Computed values

r2SCAN+rVV10 gives a cubic NbN(100)/cubic K2O(111) junction a shortest distance across of 3.04 Å and an interface dipole of 1.20 eV.

r2SCAN meta-GGA gives Ta6Nb3Mo [No. 11] (remark: metallic, and in good metals electrons carry most of the heat) a bulk over shear modulus of 3.46, a longitudinal sound speed of 4.49 km/s, a transverse sound speed of 2.05 km/s, a mean sound speed of 2.31 km/s, a Debye temperature of 263 K and a minimum lattice thermal conductivity of 0.70 W/(m K).

r2SCAN meta-GGA predicts that Gd5Lu3O12 [I212121] has a volume of 15.0 Å³/atom.

r2SCAN meta-GGA gives BaMg2V2O8 [I41/acd] an electron Frohlich coupling of 7.37 and a mean longitudinal polar phonon of 47 meV.

r2SCAN+rVV10 gives C6H5N3 [P21/m] a bulk over shear modulus of 2.71, a longitudinal sound speed of 3.89 km/s, a transverse sound speed of 1.93 km/s, a mean sound speed of 2.17 km/s, a Debye temperature of 303 K and a minimum lattice thermal conductivity of 0.95 W/(m K).

r2SCAN meta-GGA gives NaGaAlSnAs3 [No. 160] a bulk modulus of 43 GPa.

r2SCAN+U+rVV10 predicts that Zn2CoBr6 [No. 72] has a field gradient Vzz (Zn) of 1.42 ×10²¹ V/m², a field gradient's asymmetry (Zn) of 0.50, a quadrupole coupling size (Zn) of 4.17 MHz, a highest NQR line (Zn) of 1.20 MHz, a field gradient Vzz (Co) of 3.07 ×10²¹ V/m² and a field gradient's asymmetry (Co) of 0.60.

GGA-PBEsol gives MgYCuAsP [No. 156] (1 + 1 superlattice) (remark: doubtful: the gap is so narrow that the bands may be inverted) an electron effective mass of 0.50 m_e.

r2SCAN meta-GGA gives a Mg substitutional on Ti (Mg_Ti) in TiTa2Sb [No. 131] (1 in 8) a substitution energy of 1.28 eV.

r2SCAN meta-GGA predicts that the 121Sb Mössbauer spectrum of Sb3O4F [P21/c] has a mean isomer shift against InSb of -3.81 mm/s.

r2SCAN+U predicts that La4Co3O9 [Pnma] has a density of 6.57 g/cm³ and an energy above competing phases of 20 meV/atom.

r2SCAN+rVV10 and r2SCAN gives SrSn3S4 [No. 6] (remark: signs depend on the cell's orientation) a piezoelectric strain coefficient (d31) of -6.6 pC/N, a piezoelectric strain coefficient (d32) of 4.2 pC/N, a piezoelectric strain coefficient (d33) of -4.5 pC/N and a piezoelectric strain coefficient (d35) of 16.1 pC/N.